First-principles data

Calculations on the calcium lutetium yttrium oxide CaLuYO₄ (Pnma, #62) with PBEsol, at the ground state's structure yield an estimated depth of the Ce³⁺ 5d level below the conduction band edge of 0.18 eV.
With r2SCAN+U, at the ground state's structure, we obtain for the strontium aluminum sulfide SrAl₂S₄ (Cccm, #66) an estimated depth of the Ce³⁺ 5d level below the conduction band edge of 1.85 eV.